Calculated properties

Ce2ONSe (P3m1)
functional: r2SCAN
Fermi-level DOS projected onto Ce 5d orbitals (per eV per Ce atom): 0.054
Fermi-level DOS projected onto Ce 4f orbitals (per eV per Ce atom): 2.38
Fermi-level DOS projected onto O 2p orbitals (per eV per O atom): 0.015
Fermi-level DOS projected onto N 2p orbitals (per eV per N atom): 0.030
Fermi-level DOS projected onto Se 4p orbitals (per eV per Se atom): 0.024

BaAgPdF$_{6}$ (P1)
functional: r2SCAN and HSE06
ε$_{s}$: 11.3

NaTl$_{2}$YF$_{6}$ (C2/m)
functional: r2SCAN + SOC
energy separation of the spin-split valence bands: 0.00 meV
spin-splitting parameter α of the valence band: 0.00 eV Å
spin splitting Δ$_{CB}$: 0.00 meV
spin-splitting coefficient α$_{CB}$: 0.00 eV Å

BZBP (Pmn2$_{1}$)
functional: r2SCAN
elastic stiffness C11: 152 GPa
elastic stiffness C12: 47.6 GPa
elastic stiffness C13: 70.6 GPa
elastic stiffness C22: 142 GPa
elastic stiffness C23: 41.7 GPa
elastic stiffness C33: 121 GPa

Ba$_{4}$La$_{3}$YTe$_{8}$ (R$\bar{3}$m)
functional: r2SCAN+rVV10
free-carrier plasma energy without interband screening: 3.48 eV
lowest of the three principal unscreened plasma energies: 3.26 eV
ħω of the lowest plasmon: 11.13 eV
solar-weighted absorptance of an optically thick sample: 67 %
daylight transmittance of a 10 nm film: 87 %
hyperbolic bandwidth: 0.00 eV

TlZnPO4 (P21), (100) surface, ending in Tl over O
functional: r2SCAN
displacement of surface thallium atoms away from the middle of the slab: -0.17 Å

AuAl$_{5}$Te$_{8}$ (P$\bar{4}$2m)
functional: r2SCAN and r2SCAN+rVV10
max. EO coefficient r$_{ij}$: 3.73 pm/V
largest product of the cubed refractive index and the Pockels coefficient: 84.1 pm/V
largest electro-optic n³r normalised to the permittivity along the field: 7.94 pm/V

LaMg$_{2}$NbN$_{4}$ (Pmn2$_{1}$), substitutional cobalt impurity at the magnesium site (Co$_{Mg}$), in the growth environment that most promotes this defect
functional: r2SCAN with HSE06 band edges
E$_{form}$ at the VBM (q = +3): -0.31 eV
E$_{form}$ at the VBM (q = +2): -0.32 eV
E$_{form}$ at the VBM (q = +1): 0.35 eV
E$_{form}$ at the VBM (q = 0): 1.62 eV
E$_{form}$ at the VBM (q = -1): 4.25 eV
E$_{form}$ at the VBM (q = -2): 7.77 eV

Al$_{4}$NP$_{2}$Bi (P$\bar{4}$m2)
functional: PET-MAD-S 1.6 (machine-learned potential)
lowest q = 0 optical phonon frequency ν$_{opt}$ (minus sign if imaginary): 52.39 cm-1

La$_{2}$RuSi (11$\bar{2}$0) surface (R3m), slab thickness = 8.4 Å
functional: r2SCAN
electron work function: 3.04 eV

Sr$_{4}$Zr$_{3}$TiO$_{12}$ (P$\bar{1}$), zirconium-on-titanium antisite defect (Zr$_{Ti}$), in the growth environment that most promotes this defect
functional: r2SCAN with HSE06 band edges
remark: further charges may be stable; Its formation energy is below zero at every Fermi level, so either the crystal takes up this defect in bulk, or a competing phase that would limit it isn't listed
ΔH$_{f}$ (E$_{F}$ = E$_{VBM}$ + E$_{g}$/2): -0.26 eV

Ba$_{2}$HOI (C2/m)
functional: r2SCAN+rVV10
shortest Ba–O distance: 2.52 Å
shortest Ba–H distance: 2.57 Å
shortest Ba–I distance: 3.65 Å